Task: estimate the r2SCAN meta-GGA result for In8Bi in I4/mmm.
Answer: elastic tensor component C11 69.7 GPa, elastic tensor component C12 22.9 GPa, elastic tensor component C13 34.8 GPa, elastic tensor component C33 38.9 GPa, elastic tensor component C44 -0.2 GPa and elastic tensor component C66 4.7 GPa

Q: What does r²SCAN and HSE06 give for Y3BeCrS7 in P63, No. 173?
A: The elastic tensor component C11 is 106 GPa, the elastic tensor component C12 is 25.2 GPa, the elastic tensor component C13 is 38.1 GPa, the elastic tensor component C33 is 124 GPa and the elastic tensor component C44 is 45.3 GPa.

Task: estimate the r2SCAN meta-GGA result for ZnMnAl4Se8 in C2.
Answer: elastic tensor component C11 75.8 GPa, elastic tensor component C12 34.1 GPa, elastic tensor component C13 12.9 GPa, elastic tensor component C22 64.7 GPa, elastic tensor component C23 34.1 GPa and elastic tensor component C33 75.9 GPa

Q: What does r2SCAN meta-GGA give for Y2Pt6Ge in P-3m1, No. 164?
A: The elastic tensor component C11 is 288 GPa, the elastic tensor component C12 is 119 GPa, the elastic tensor component C13 is 138 GPa, the elastic tensor component C33 is 233 GPa, the elastic tensor component C44 is 27.2 GPa and the elastic tensor component C14 is 19.3 GPa.

Task: estimate the r2SCAN meta-GGA result for Y8As4PSe3 in R-3m, No. 166.
Answer: elastic tensor component C11 155 GPa, elastic tensor component C12 41.0 GPa, elastic tensor component C13 55.3 GPa, elastic tensor component C33 138 GPa, elastic tensor component C44 71.4 GPa and elastic tensor component C14 -20.6 GPa

Task: estimate the r2SCAN meta-GGA result for HfMoP in P-62m, No. 189.
Answer: elastic tensor component C11 377 GPa, elastic tensor component C12 148 GPa, elastic tensor component C13 131 GPa, elastic tensor component C33 369 GPa and elastic tensor component C44 146 GPa

Task: estimate the r²SCAN+rVV10 result for Y2Sc3Sb2 in C2/m.
Answer: elastic tensor component C46 4.9 GPa

Q: What does r2SCAN meta-GGA give for Zn4P6N12S in I-43m?
A: The elastic tensor component C11 is 256 GPa, the elastic tensor component C12 is 120 GPa and the elastic tensor component C44 is 104 GPa.

Task: estimate the r2SCAN meta-GGA result for ScTaRu2 in P4/mmm, No. 123.
Answer: elastic tensor component C11 360 GPa, elastic tensor component C12 173 GPa, elastic tensor component C13 121 GPa, elastic tensor component C33 415 GPa, elastic tensor component C44 92.9 GPa and elastic tensor component C66 148 GPa

Q: What does r²SCAN+U give for Ca3Co(SeO3)4 in I41/a?
A: The elastic tensor component C11 is 66.0 GPa, the elastic tensor component C12 is 44.1 GPa, the elastic tensor component C13 is 39.1 GPa, the elastic tensor component C33 is 88.3 GPa, the elastic tensor component C44 is 10.5 GPa and the elastic tensor component C66 is 27.3 GPa.

Task: estimate the r2SCAN meta-GGA result for PdAuIn in I4mm, No. 107.
Answer: elastic tensor component C11 129 GPa, elastic tensor component C12 130 GPa, elastic tensor component C13 131 GPa, elastic tensor component C33 172 GPa, elastic tensor component C44 37.2 GPa and elastic tensor component C66 46.0 GPa

Q: What does r²SCAN+rVV10 give for K3As (tripotassium arsenide) in P63/mmc, No. 194?
A: The elastic tensor component C11 is 29.6 GPa, the elastic tensor component C12 is 13.4 GPa, the elastic tensor component C13 is 4.8 GPa, the elastic tensor component C33 is 34.5 GPa and the elastic tensor component C44 is 5.5 GPa.

Task: estimate the r²SCAN+rVV10 result for C12H9ClMnN8 in P-1, No. 2.
Answer: elastic tensor component C44 8.4 GPa, elastic tensor component C55 3.7 GPa, elastic tensor component C66 4.3 GPa, elastic tensor component C14 0.4 GPa, elastic tensor component C15 1.1 GPa and elastic tensor component C16 -2.6 GPa

Task: estimate the r2SCAN meta-GGA result for ZrNiPdAl in P-3m1, No. 164.
Answer: elastic tensor component C11 243 GPa, elastic tensor component C12 128 GPa, elastic tensor component C13 111 GPa, elastic tensor component C33 238 GPa, elastic tensor component C44 53.1 GPa and elastic tensor component C14 -12.7 GPa

Q: What does r²SCAN+rVV10 give for C14H11ClN2O in P-1, No. 2?
A: The elastic tensor component C44 is 4.8 GPa, the elastic tensor component C55 is 8.7 GPa, the elastic tensor component C66 is 5.4 GPa, the elastic tensor component C14 is 2.2 GPa, the elastic tensor component C15 is -1.3 GPa and the elastic tensor component C16 is 1.3 GPa.

Task: estimate the r2SCAN meta-GGA result for Cs3PuO4(OH)2·H2O in P21/c, No. 14.
Answer: elastic tensor component C44 8.6 GPa, elastic tensor component C55 7.8 GPa, elastic tensor component C66 8.9 GPa, elastic tensor component C15 -1.0 GPa, elastic tensor component C25 0.7 GPa and elastic tensor component C35 1.8 GPa

Q: What does r2SCAN meta-GGA give for Ni5Ge in C2/m, No. 12?
A: The elastic tensor component C11 is 317 GPa, the elastic tensor component C12 is 179 GPa, the elastic tensor component C13 is 136 GPa, the elastic tensor component C22 is 285 GPa, the elastic tensor component C23 is 165 GPa and the elastic tensor component C33 is 337 GPa.

Task: estimate the r2SCAN meta-GGA result for ScPtAs in F-43m, No. 216.
Answer: elastic tensor component C11 178 GPa, elastic tensor component C12 106 GPa and elastic tensor component C44 63.8 GPa

Task: estimate the r²SCAN+U result for Ca2CrO3(PO4) in Cm, No. 8.
Answer: elastic tensor component C46 21.1 GPa

Q: What does r2SCAN meta-GGA give for MnCo3B4 in Pm, No. 6?
A: The elastic tensor component C46 is -4.0 GPa.

Task: estimate the r2SCAN meta-GGA result for TaIr2Zn in Pmmm.
Answer: elastic tensor component C11 382 GPa, elastic tensor component C12 225 GPa, elastic tensor component C13 149 GPa, elastic tensor component C22 382 GPa, elastic tensor component C23 208 GPa and elastic tensor component C33 435 GPa

Task: estimate the r2SCAN meta-GGA result for α-quartz beryllium difluoride.
Answer: elastic tensor component C11 50.2 GPa, elastic tensor component C12 9.7 GPa, elastic tensor component C13 7.9 GPa, elastic tensor component C33 67.2 GPa, elastic tensor component C44 34.6 GPa and elastic tensor component C14 -8.6 GPa

Task: estimate the r2SCAN meta-GGA result for Mo4ZnGeC2 in P-6m2, No. 187.
Answer: elastic tensor component C11 338 GPa, elastic tensor component C12 113 GPa, elastic tensor component C13 168 GPa, elastic tensor component C33 300 GPa and elastic tensor component C44 132 GPa

Q: What does r2SCAN meta-GGA give for CrPd4Ag in Pmmm, No. 47?
A: The elastic tensor component C11 is 236 GPa, the elastic tensor component C12 is 133 GPa, the elastic tensor component C13 is 92.6 GPa, the elastic tensor component C22 is 196 GPa, the elastic tensor component C23 is 139 GPa and the elastic tensor component C33 is 237 GPa.

Q: What does r²SCAN+rVV10 give for C8H12ClN3O in P-1?
A: The elastic tensor component C45 is -0.6 GPa, the elastic tensor component C46 is -1.1 GPa and the elastic tensor component C56 is 4.3 GPa.

Task: estimate the r2SCAN meta-GGA result for SrI2·H2O in Pnma.
Answer: elastic tensor component C44 13.5 GPa, elastic tensor component C55 8.6 GPa and elastic tensor component C66 8.9 GPa

Q: What does r2SCAN meta-GGA give for GdIn in Pmmm, No. 47?
A: The elastic tensor component C44 is 52.5 GPa, the elastic tensor component C55 is 49.6 GPa and the elastic tensor component C66 is 38.7 GPa.

Q: What does r²SCAN+rVV10 give for HfSnTe4 in Cmc21, No. 36?
A: The elastic tensor component C44 is 13.3 GPa, the elastic tensor component C55 is 20.2 GPa and the elastic tensor component C66 is 15.5 GPa.

Q: What does r2SCAN meta-GGA give for Sc2Pt2SbAs in Pm, No. 6?
A: The elastic tensor component C44 is 56.9 GPa, the elastic tensor component C55 is 50.0 GPa, the elastic tensor component C66 is 49.3 GPa, the elastic tensor component C15 is 0.1 GPa, the elastic tensor component C25 is 10.9 GPa and the elastic tensor component C35 is -10.7 GPa.

Task: estimate the r²SCAN+rVV10 result for C18H20Cu2I2N2O4S2 in P-1.
Answer: elastic tensor component C24 19.8 GPa, elastic tensor component C25 3.2 GPa, elastic tensor component C26 6.0 GPa, elastic tensor component C34 7.4 GPa, elastic tensor component C35 0.3 GPa and elastic tensor component C36 0.1 GPa

Q: What does r²SCAN+rVV10 give for Au2SiTe3 in Cc?
A: The elastic tensor component C46 is -3.3 GPa.

Q: What does r2SCAN meta-GGA give for Na2Zn(PO4)(OH) in P21/c?
A: The elastic tensor component C46 is -0.3 GPa.